Computed values

r²SCAN+rVV10 gives Mn₂Ga₂S₅ [P3̄m1] a nearest-neighbour bond length d(Ga–S) of 2.19 Å and a nearest-neighbour bond length d(Mn–S) of 2.51 Å.

r²SCAN + spin-orbit coupling gives hole-type charge carriers in melilite-type Ba₂MgSi₂O₇ (remark: The holes are so heavy that they may hop rather than move in bands, which the calculation assumes) a S (900 K, doping 1e+18 cm⁻³) of 866 μV K⁻¹, a S (900 K, doping 1e+19 cm⁻³) of 668 μV K⁻¹, a S (900 K, doping 1e+20 cm⁻³) of 469 μV K⁻¹ and a S (900 K, doping 1e+21 cm⁻³) of 271 μV K⁻¹.

r²SCAN+rVV10 predicts that MgGaAlTe₄ [I4̄] (at 600 K) has a phononic part of the thermal conductivity of 2.0 W m⁻¹ K⁻¹, an isotopically pure lattice thermal conductivity of 2.1 W m⁻¹ K⁻¹, a κ_ph with boundary scattering for 100 nm grains of 1.4 W m⁻¹ K⁻¹, a lattice contribution to the thermal diffusivity of 1.6 mm²/s, a volumetric specific heat at constant volume of 1.27 MJ/(m³ K) and an anharmonic phonon linewidth as a percentage of phonon frequency (weighted by heat capacity) of 2.3.

r²SCAN with HSE06 band edges predicts that Ga vacancy in BiGaTeO6 [P312] (in the growth that favours it most) (remark: further charges may be stable) has a formation energy E_f of the defect with charge +1 for a Fermi level at the top of the valence band of 5.07 eV, a formation energy E_f of the defect with charge 0 for a Fermi level at the top of the valence band of 5.29 eV, a formation energy E_f of the defect with charge -1 for a Fermi level at the top of the valence band of 5.95 eV, a formation energy E_f of the defect with charge -2 for a Fermi level at the top of the valence band of 6.46 eV and a formation energy E_f of the defect with charge -3 for a Fermi level at the top of the valence band of 7.06 eV.

r²SCAN+U gives Cr(BF₄)F [C2/c] a saturation magnetisation μ_0M_s of 0.49 T.

MS2 predicts that SrMg2ZnGa [I4mm] has a density of states within about 0.2 eV of the Fermi energy of 0.638 states/eV per atom.

DFT (r2SCAN) gives FeCo₂SnN [P4/mmm] a zz component of the Sn electric-field-gradient tensor in its principal axis system of 2.32 ×10²¹ V/m², a quadrupole asymmetry parameter for tin of 0.00, a zz component of the N electric-field-gradient tensor in its principal axis system of -0.51 ×10²¹ V/m², a quadrupole asymmetry parameter for nitrogen of 0.00, an abs(C_Q) for N of 0.253 MHz and a highest N NQR frequency of 0.190 MHz.

hybrid DFT (HSE06) gives Pb₆STe₅ [C2/m] a calculated bandgap energy of 1.02 eV.